Computed values

r2SCAN+DMFT at 600 K with a fixed double counting gives rhombohedral Ti4Mn4Al (R-3, #148) (double counting: fixed, bands: r2scan, kelvin: 600) a DMFT magnetic-ion character of the band-edge states (lesser of the two edge values, 0 if there is no gap or a broad band defines it) of 0.00 % and an electronic heat capacity coefficient by DMFT of 57.6 mJ/(mol K²). PBEsol+DMFT at 600 K with a fixed double counting gives orthorhombic Ti3ZnN (Cmcm, #63) a DMFT magnetic-ion character of the band-edge states (lesser of the two edge values, 0 if there is no gap or a broad band defines it) of 0.00 % and an electronic heat capacity coefficient by DMFT of 11.0 mJ/(mol K²). r2SCAN+DMFT at 600 K predicts that rhombohedral MgTi2O4 (R3m, #160) (double counting: following, bands: r2scan, kelvin: 600) has a DMFT magnetic-ion character of the band-edge states (lesser of the two edge values, 0 if there is no gap or a broad band defines it) of 0.00 % and an electronic heat capacity coefficient by DMFT of 21.7 mJ/(mol K²). r2SCAN+DMFT at 600 K with a fixed double counting gives NiZn3 (I4/mmm) a DMFT magnetic-ion character of the band-edge states (lesser of the two edge values, 0 if there is no gap or a broad band defines it) of 0.00 % and an electronic heat capacity coefficient by DMFT of 2.52 mJ/(mol K²).